{"formula": "Ba2Co4O11Tb2", "sg": "P2", "xc": "r2SCAN+U", "absorptive part of the interband relative permittivity at 0.5 eV": 5.6, "absorptive part of the interband relative permittivity at 0.75 eV": 3.3, "absorptive part of the interband relative permittivity at 1 eV": 3.9, "absorptive part of the interband relative permittivity at 1.25 eV": 4.6, "absorptive part of the interband relative permittivity at 1.5 eV": 4.8, "absorptive part of the interband relative permittivity at 2 eV": 4.3}
{"formula": "B3CHf3", "sg": "Cmcm", "xc": "r²SCAN", "absorptive part of the interband relative permittivity at 3 eV": 16, "absorptive part of the interband relative permittivity at 5 eV": 8.6}